{"compound": "CoNi3", "space_group": "I4/mmm", "method": "r²SCAN with spin–orbit coupling", "orbital moments (spins along c, Co) [μB]": 0.082, "orbital moments (spins along a, Co) [μB]": 0.071}
{"compound": "VBr₂Cl", "space_group": "Cmcm", "method": "r²SCAN with spin–orbit coupling", "orbital moments (spins along c, V) [μB]": -0.030}
{"compound": "Rb₂VBr₂Cl₄", "space_group": "I4/mmm", "method": "r²SCAN with spin–orbit coupling", "orbital moments (spins along a, V) [μB]": -0.015, "orbital moments (spins along a, Br) [μB]": 0.002, "orbital moments (spins along c, V) [μB]": -0.048, "orbital moments (spins along c, Br) [μB]": 0.004}
{"compound": "VZnSn₄", "space_group": "P4/mcc", "method": "r²SCAN with spin–orbit coupling", "orbital moments (spins along c, V) [μB]": -0.040, "orbital moments (spins along a, V) [μB]": -0.041}
{"compound": "CrFe₂Ir₉", "space_group": "P4/mmm", "method": "r²SCAN with spin–orbit coupling", "orbital moments (spins along c, Cr) [μB]": 0.062, "orbital moments (spins along c, Fe) [μB]": 0.096, "orbital moments (spins along a, Cr) [μB]": 0.035}
{"compound": "ScFeB₂", "space_group": "Pnma", "method": "r²SCAN with spin–orbit coupling", "orbital moments (spins along c, Sc) [μB]": -0.004, "orbital moments (spins along a, Fe) [μB]": 0.028}
{"compound": "WMoFeB₂", "space_group": "Imm2", "method": "r²SCAN with spin–orbit coupling", "orbital moments (spins along a, W) [μB]": -0.007, "orbital moments (spins along a, Mo) [μB]": -0.005, "orbital moments (spins along a, Fe) [μB]": 0.105}
{"compound": "C15 Laves phase BaRh₂", "method": "r²SCAN with spin–orbit coupling", "orbital moments (spins along a, Rh) [μB]": 0.043}
{"compound": "Nb2CoRh", "space_group": "P4/mmm", "method": "r²SCAN with spin–orbit coupling", "orbital moments (spins along c, Co) [μB]": 0.055, "orbital moments (spins along c, Rh) [μB]": 0.016, "orbital moments (spins along a, Co) [μB]": 0.058, "orbital moments (spins along a, Rh) [μB]": 0.010}
{"compound": "BaLaCo₄As₄", "space_group": "P4/mmm", "method": "r²SCAN with spin–orbit coupling", "orbital moments (spins along c, Co) [μB]": 0.036, "orbital moments (spins along a, Co) [μB]": 0.041}
{"compound": "W₂Co₂₁B₆", "space_group": "Fm3̄m", "method": "r²SCAN with spin–orbit coupling", "orbital moments (spins along a, W) [μB]": 0.011}
{"compound": "Y₃Co₄Ga₄", "space_group": "I4̄3m", "method": "r²SCAN with spin–orbit coupling", "orbital moments (spins along [1 0 −1], Co) [μB]": 0.060, "orbital moments (spins along [101], Co) [μB]": 0.061}
{"compound": "SrMnO2Br", "space_group": "Cmcm", "method": "r²SCAN with spin–orbit coupling", "orbital moments (spins along b, Mn) [μB]": -0.017}
{"compound": "Ta₂Co₂₁B₆", "space_group": "Fm3̄m", "method": "r²SCAN with spin–orbit coupling", "orbital moments (spins along a, Ta) [μB]": -0.009}
{"compound": "CrCoB", "space_group": "Pnma", "method": "r²SCAN with spin–orbit coupling", "orbital moments (spins along c, Co) [μB]": 0.016}
{"compound": "BaCrAsO6", "space_group": "P312", "method": "r²SCAN with spin–orbit coupling", "orbital moments (spins along [−0.04 0 1], Cr) [μB]": -0.005, "orbital moments (spins along [1 0 0.03], Cr) [μB]": -0.019}
{"compound": "TaNb₂VTe₈", "space_group": "R3m", "method": "r²SCAN with spin–orbit coupling", "orbital moments (spins along c, Ta) [μB]": -0.035, "orbital moments (spins along c, V) [μB]": -0.010}
{"compound": "LaCoNiAs2", "space_group": "I-4m2", "method": "r²SCAN with spin–orbit coupling", "orbital moments (spins along c, Co) [μB]": 0.064, "orbital moments (spins along c, Ni) [μB]": 0.027, "orbital moments (spins along a, Co) [μB]": 0.065, "orbital moments (spins along a, Ni) [μB]": 0.015}
{"compound": "AgV2S4", "space_group": "C2/m", "method": "r²SCAN with spin–orbit coupling", "orbital moments (spins along [0.14 0 1], Ag) [μB]": 0.003, "orbital moments (spins along [0.14 0 1], V) [μB]": -0.023, "orbital moments (spins along b, Ag) [μB]": 0.004, "orbital moments (spins along b, V) [μB]": -0.020}
{"compound": "FeNiPdPt", "space_group": "I4̄m2", "method": "r²SCAN with spin–orbit coupling", "orbital moments (spins along c, Ni) [μB]": 0.054}
{"compound": "V₂CoIr₉", "space_group": "P4/mmm", "method": "r²SCAN with spin–orbit coupling", "orbital moments (spins along c, V) [μB]": -0.005, "orbital moments (spins along a, V) [μB]": 0.010, "orbital moments (spins along a, Co) [μB]": 0.083}
{"compound": "Hf₄CoCu", "space_group": "P4/mmm", "method": "r²SCAN with spin–orbit coupling", "orbital moments (spins along c, Co) [μB]": 0.054, "orbital moments (spins along a, Co) [μB]": 0.073}
{"compound": "Y₃FeIn₃Ge₂", "space_group": "P6̄2m", "method": "r²SCAN with spin–orbit coupling", "orbital moments (spins along a, Y) [μB]": -0.001, "orbital moments (spins along a, Fe) [μB]": 0.068}
{"compound": "K₃Na₃VBr₈", "space_group": "R3̄m", "method": "r²SCAN with spin–orbit coupling", "orbital moments (spins along c, V) [μB]": -0.009, "orbital moments (spins along a, V) [μB]": -0.009}